DFT results

Q: What does SevenNet-0 (machine-learned potential) give for the cesium silver copper telluride Cs2AgCuTe2 in #187?
A: The conventional cell volume is 223.8 Å³, the number of atoms in the cell is 6 and the volume per atom is 37.30 Å³.

Q: What does vdW-DF-cx give for CdSe in No. 225?
A: The volume of the conventional unit cell (8 atoms) is 183.8 Å³.

Q: What does Stillinger-Weber (force field) give for Zn$_{5}$S$_{2}$Se$_{3}$ in No. 160?
A: The cell volume V (hexagonal axes) is 647.9 Å³ and the number of atoms in the cell is 30.

Q: What does r2SCAN meta-GGA give for LuYAsSb in R3m?
A: The cell volume (hexagonal axes) is 315.0 Å³ and the number of atoms in the cell is 12.

Q: What does r²SCAN+rVV10 give for ZnRuO4 in Cmmm?
A: The unit cell volume is 125.5 Å³, the number of formula units Z is 2 and the volume per atom is 10.46 Å³.

Q: What does DFT (PBEsol) give for CoGe$_{2}$ in No. 12?
A: The conventional cell volume (Z = 4) is 168.9 Å³.

Q: What does r2SCAN meta-GGA give for Pd$_{2}$PtAg in No. 160?
A: The unit-cell volume (hexagonal axes) is 186.1 Å³ and the number of atoms in the cell is 12.

Task: estimate the r2SCAN meta-GGA result for NaKBr$_{2}$ in No. 225.
Answer: unit cell volume 456.3 Å³ and number of atoms in the cell 16

Q: What does DFT (PBEsol) give for Ga$_{4}$B$_{3}$P$_{7}$ in No. 160?
A: The unit-cell volume (hexagonal axes) is 683.9 Å³, the number of formula units Z is 3 and the volume per atom is 16.28 Å³.

Q: What does r²SCAN+rVV10 give for Tl$_{2}$InSe$_{3}$ in No. 72?
A: The cell volume V is 1344 Å³ and the number of atoms in the cell is 48.

Task: estimate the r²SCAN+rVV10 result for C8H10BaN2O7 in C2/c.
Answer: unit cell volume (Z = 4) 1061 Å³

Task: estimate the r²SCAN+rVV10 result for PdTiTe$_{2}$ in No. 156.
Answer: unit cell volume (Z = 1) 103.7 Å³

Task: estimate the r2SCAN meta-GGA result for Sr$_{2}$CuWO$_{6}$ in No. 87.
Answer: unit cell volume (20 atoms) 248.3 Å³ and volume per atom 12.41 Å³

Q: What does vdW-DF-cx give for SnCuO2 in P4mm (remark: doubtful: it relaxed to a cell whose proportions differ from the given one's by over 8%)?
A: The cell volume V (4 atoms) is 57.17 Å³.

Task: estimate the r2SCAN meta-GGA result for Sc$_{2}$C in No. 166.
Answer: volume of the conventional unit cell (hexagonal axes, Z = 3) 159.5 Å³

Q: What does DFT (PBEsol) give for LiFePO$_{4}$ in No. 43?
A: The conventional cell volume (Z = 8) is 572.2 Å³.

Q: What does r2SCAN meta-GGA give for NaScSi2O6 in C2/c?
A: The conventional cell volume is 456.0 Å³, the number of formula units Z is 4 and the volume per atom is 11.40 Å³.

Q: What does EAM (force field) give for PtCuAl$_{4}$ in No. 123?
A: The cell volume (6 atoms) is 101.9 Å³.

Task: estimate the r2SCAN meta-GGA result for Y$_{4}$MgCu$_{2}$Bi in No. 140.
Answer: cell volume (32 atoms) 790.4 Å³ and volume per atom 24.70 Å³

Task: estimate the N12 result for Zn$_{7}$Se$_{2}$Te$_{5}$ in No. 160.
Answer: unit cell volume (hexagonal axes, Z = 3) 1116 Å³ and volume per atom 26.57 Å³

Q: What does AM05 give for CsO$_{2}$F$_{2}$ in No. 12?
A: The cell volume V is 262.0 Å³ and the number of formula units Z is 2.

Q: What does PET-OMat-S (machine-learned potential) give for Rb$_{2}$Cd$_{2}$SbBi in No. 99?
A: The cell volume V (Z = 1) is 220.9 Å³.

Q: What does AM05 give for ScInAl$_{2}$N$_{4}$ in No. 12?
A: The unit cell volume is 161.1 Å³, the number of formula units Z is 2 and the volume per atom is 10.07 Å³.

Q: What does r2SCAN meta-GGA give for K$_{5}$AuP$_{2}$ in No. 166?
A: The conventional cell volume (hexagonal axes) is 720.1 Å³ and the number of formula units Z is 3.

Task: estimate the r²SCAN0+SOC result for Ag2ZnSnS2Te2 in Fmm2.
Answer: cell volume V 867.5 Å³, number of formula units Z 4 and volume per atom 27.11 Å³

Task: estimate the r2SCAN meta-GGA result for Ta3ReS6 in P6322.
Answer: unit cell volume 348.2 Å³ and number of formula units Z 2

Task: estimate the MACE-MPA-0 (machine-learned potential) result for TlInTe$_{5}$ in No. 82.
Answer: unit cell volume 505.9 Å³ and number of formula units Z 2

Q: What does rev-vdW-DF2 give for K$_{3}$Au$_{3}$Sb$_{2}$ in No. 166?
A: The cell volume (hexagonal axes) is 718.3 Å³ and the number of atoms in the cell is 24.

Task: estimate the r2SCAN meta-GGA result for the cesium lithium molybdenum phosphide CsLiMoP2 in #119.
Answer: volume of the unit cell 243.4 Å³ and number of atoms in the cell 10

Q: What does DFT (PBEsol) give for MoNi$_{2}$Al in No. 194?
A: The volume of the conventional unit cell (Z = 2) is 101.7 Å³.

Q: What does r2SCAN meta-GGA give for LuFe2CrO6 in R3?
A: The unit cell volume (hexagonal axes) is 322.8 Å³ and the number of formula units Z is 3.

Q: What does r²SCAN+rVV10 give for HfTiZrNi$_{4}$Si$_{4}$ in No. 44?
A: The cell volume (Z = 2) is 296.5 Å³ and the volume per atom is 13.48 Å³.